Formula & Symmetry & Functional & Result \\
\hline
Ag$_{2}$CuRu$_{2}$ & No. 139 & SevenNet-0 (machine-learned potential) & energy of formation 0.32 eV per atom \\
VWCrMn & No. 216 & r²SCAN & reflectance (450 nm) 60 %; reflectance (550 nm) 59 %; reflectance (633 nm) 59 %; reflectance (650 nm) 59 % \\